{"compound": "Ag2ZnSbS4", "space_group": "I-4, #82", "system": "Sb-121 Mossbauer data", "method": "r²SCAN", "Sb isomer shift δ (vs. InSb) [mm/s]": -4.76, "eQV_zz(Sb) [mm/s]": 0.51, "Vzz at the Sb nucleus [×10²¹ V/m²]": -1.16, "EFG asymmetry parameter η at the Sb site": 0.00}
{"compound": "Rb3CeSb2Te6", "space_group": "C2/m, #12", "system": "Sb-121 Mossbauer data", "method": "r2SCAN+rVV10", "Sb isomer shift δ (vs. InSb) [mm/s]": -7.26, "eQV_zz(Sb) [mm/s]": 0.80, "Vzz at the Sb nucleus [×10²¹ V/m²]": -1.83, "EFG asymmetry parameter η at the Sb site": 0.02}
{"compound": "CrSbS2", "space_group": "Pc, #7", "system": "Sb-121 Mossbauer data", "method": "r2SCAN+rVV10", "Sb isomer shift δ (vs. InSb) [mm/s]": -4.57, "eQV_zz(Sb) [mm/s]": -15.03, "Vzz at the Sb nucleus [×10²¹ V/m²]": 34.3, "EFG asymmetry parameter η at the Sb site": 0.11}
{"compound": "Mg6RhSb2", "space_group": "P-62m, #189", "system": "Sb-121 Mossbauer data", "method": "r²SCAN", "Sb isomer shift δ (vs. InSb) [mm/s]": 0.54, "eQV_zz(Sb) [mm/s]": 1.76, "Vzz at the Sb nucleus [×10²¹ V/m²]": -4.01, "EFG asymmetry parameter η at the Sb site": 0.00}
{"compound": "BiTiSbO6", "space_group": "P312, #149", "system": "Sb-121 Mossbauer data", "method": "r²SCAN", "Sb isomer shift δ (vs. InSb) [mm/s]": 8.06, "eQV_zz(Sb) [mm/s]": -1.23, "Vzz at the Sb nucleus [×10²¹ V/m²]": 2.80, "EFG asymmetry parameter η at the Sb site": 0.00}
{"compound": "NpSbBr6", "space_group": "C2, #5", "system": "Sb-121 Mossbauer data", "method": "r2SCAN+rVV10", "Sb isomer shift δ (vs. InSb) [mm/s]": -9.72, "eQV_zz(Sb) [mm/s]": 0.36, "Vzz at the Sb nucleus [×10²¹ V/m²]": -0.83, "EFG asymmetry parameter η at the Sb site": 0.39}
{"compound": "Ti5InSb2", "space_group": "I4/mcm", "system": "121Sb Mössbauer spectrum", "method": "r²SCAN", "Sb isomer shift δ (vs. InSb) [mm/s]": 2.28, "eQV_zz(Sb) [mm/s]": -5.71, "Vzz at the Sb nucleus [×10²¹ V/m²]": 13.0, "EFG asymmetry parameter η at the Sb site": 0.55}
{"compound": "SrMnSbF", "space_group": "P4/nmm, #129", "system": "Sb-121 Mossbauer data", "method": "r²SCAN", "Sb isomer shift δ (vs. InSb) [mm/s]": 1.43, "eQV_zz(Sb) [mm/s]": 1.72, "Vzz at the Sb nucleus [×10²¹ V/m²]": -3.92, "EFG asymmetry parameter η at the Sb site": 0.00}
{"compound": "Sc6SbSe3", "space_group": "P21/m", "system": "121Sb Mössbauer spectrum", "method": "r²SCAN", "Sb isomer shift δ (vs. InSb) [mm/s]": 1.83, "eQV_zz(Sb) [mm/s]": 4.56, "Vzz at the Sb nucleus [×10²¹ V/m²]": -10.4, "EFG asymmetry parameter η at the Sb site": 0.27}
{"compound": "TiNi9Sb2", "space_group": "P4/mmm, #123", "system": "Sb-121 Mossbauer data", "method": "r²SCAN", "Sb isomer shift δ (vs. InSb) [mm/s]": 3.11, "eQV_zz(Sb) [mm/s]": -1.11, "Vzz at the Sb nucleus [×10²¹ V/m²]": 2.54, "EFG asymmetry parameter η at the Sb site": 0.00}
{"compound": "Ta4GeC2Sb", "space_group": "P-6m2, #187", "system": "Sb-121 Mossbauer data", "method": "r²SCAN", "Sb isomer shift δ (vs. InSb) [mm/s]": 1.05, "eQV_zz(Sb) [mm/s]": 4.01, "Vzz at the Sb nucleus [×10²¹ V/m²]": -9.16, "EFG asymmetry parameter η at the Sb site": 0.00}
{"compound": "SrIr2Sb2", "space_group": "C2/m, #12", "system": "Sb-121 Mossbauer data", "method": "r²SCAN", "Sb isomer shift δ (vs. InSb) [mm/s]": 1.27, "eQV_zz(Sb) [mm/s]": -8.34, "Vzz at the Sb nucleus [×10²¹ V/m²]": 19.0, "EFG asymmetry parameter η at the Sb site": 0.04}